Calculated properties

Task: estimate the DFT (r2SCAN) result for ZrMnGe (Pnma).
Answer: gain of a spin spiral over the lowest collinear order 0.0 meV per magnetic atom, twist of the spin spiral 0 ° per nm, angle from collinear of the spiral's nearest spins that turn 0.00 ° and share of a twist's cost that competing couplings take away 20 %

Task: estimate the DFT (r2SCAN) result for MgMn₂Al (Fm3̄m).
Answer: gain of a spin spiral over the lowest collinear order 0.0 meV per magnetic atom, twist of the spin spiral 0 ° per nm, angle from collinear of the spiral's nearest spins that turn 0.00 ° and share of a twist's cost that competing couplings take away 50 %